Formula	Symmetry	System	Functional	Remark	Result	experiment
AlSiO₃	P3̄1m	+2% uniaxial strain along [1-100], other dimensions held	HSE06+BSE	doubtful: the reference from which the result counts may be unsound	binding energy of the first direct exciton 1.011 eV	-
TiBaLi₂O₄	I4̄2m	-	HSE06+BSE	-	binding energy of the first direct exciton 1.562 eV; excitation energy of the lowest-lying bright excitonic state 5.021 eV; index of refraction at 589 nm (excitons included) 1.977	-
TiBaAs₂O₈	P3̄	+4.5% biaxial strain in the (0001) plane	HSE06+BSE	-	binding energy of the first direct exciton 0.809 eV; index of refraction at 589 nm (excitons included) 2.068	-
BeO	P4₂/mnm	-	G0W0+BSE	-	binding energy of the first direct exciton 0.888 eV; excitation energy of the lowest-lying bright excitonic state 9.492 eV; optical absorption threshold at 10 per micron 9.271 eV; reflectivity at 589 nm 6.205 %; real refractive index (589 nm) 1.663; real refractive index (193 nm) 1.790	BeO (hexagonal, P63mc): refractive index = 1.719 (293 K); BeO (wurtzite, P63mc): exciton binding energy = 175 meV
RbMgBiCl6	P312	at 3 GPa	HSE06+BSE	-	binding energy of the first direct exciton 0.893 eV; excitation energy of the lowest-lying bright excitonic state 4.101 eV; optical absorption threshold at 10 per micron 3.973 eV; reflectivity at 589 nm 11.36 %; real refractive index (589 nm) 2.017	-